Q: What does r2SCAN+U give for VTaMg2O6 (R3)?
A: The bulk/shear modulus ratio is 2.22, the speed of sound (longitudinal) is 7.15 km s⁻¹, the shear sound velocity is 3.79 km s⁻¹, the Debye-averaged speed of sound is 4.24 km s⁻¹, the Debye temperature (ΘD) is 575 K and the amorphous limit of the lattice thermal conductivity is 1.7 W/m·K.

Task: estimate the r2SCAN+U+rVV10 result for MoMnTeO6 (P21212).
Answer: bulk/shear modulus ratio 2.10, speed of sound (longitudinal) 4.61 km s⁻¹, shear sound velocity 2.49 km s⁻¹, Debye-averaged speed of sound 2.78 km s⁻¹, Debye temperature (ΘD) 349 K and amorphous limit of the lattice thermal conductivity 0.95 W/m·K

Q: What does DFT-r2SCAN give for Nb3Ta2Hf (P4/mmm) (remark: metallic, and in good metals electrons carry most of the heat)?
A: The bulk/shear modulus ratio is 4.05, the speed of sound (longitudinal) is 4.20 km s⁻¹, the shear sound velocity is 1.81 km s⁻¹, the Debye-averaged speed of sound is 2.05 km s⁻¹, the Debye temperature (ΘD) is 230 K and the amorphous limit of the lattice thermal conductivity is 0.62 W/m·K.

Task: estimate the r2SCAN+rVV10 result for Ca2AgSb (Fm-3m).
Answer: bulk/shear modulus ratio 1.53, speed of sound (longitudinal) 4.15 km s⁻¹, shear sound velocity 2.45 km s⁻¹, Debye-averaged speed of sound 2.72 km s⁻¹, Debye temperature (ΘD) 273 K and amorphous limit of the lattice thermal conductivity 0.57 W/m·K

Q: What does r2SCAN+rVV10 give for C14H15NO3S (P21)?
A: The bulk/shear modulus ratio is 2.25, the speed of sound (longitudinal) is 3.61 km s⁻¹, the shear sound velocity is 1.91 km s⁻¹, the Debye-averaged speed of sound is 2.13 km s⁻¹, the Debye temperature (ΘD) is 299 K and the amorphous limit of the lattice thermal conductivity is 0.91 W/m·K.

Q: What does DFT-r2SCAN give for GaOF (P41212)?
A: The bulk/shear modulus ratio is 2.98, the speed of sound (longitudinal) is 5.10 km s⁻¹, the shear sound velocity is 2.46 km s⁻¹, the Debye-averaged speed of sound is 2.76 km s⁻¹, the Debye temperature (ΘD) is 368 K and the amorphous limit of the lattice thermal conductivity is 1.1 W/m·K.

Q: What does DFT-r2SCAN give for Zn9Pt2Sr (I41/amd) (remark: metallic, and in good metals electrons carry most of the heat)?
A: The bulk/shear modulus ratio is 3.52, the speed of sound (longitudinal) is 3.84 km s⁻¹, the shear sound velocity is 1.75 km s⁻¹, the Debye-averaged speed of sound is 1.97 km s⁻¹, the Debye temperature (ΘD) is 231 K and the amorphous limit of the lattice thermal conductivity is 0.64 W/m·K.

Task: estimate the DFT-r2SCAN result for IrY6Se5 (C2/m) (remark: metallic, and in good metals electrons carry most of the heat).
Answer: bulk/shear modulus ratio 1.56, speed of sound (longitudinal) 4.37 km s⁻¹, shear sound velocity 2.57 km s⁻¹, Debye-averaged speed of sound 2.85 km s⁻¹, Debye temperature (ΘD) 291 K and amorphous limit of the lattice thermal conductivity 0.62 W/m·K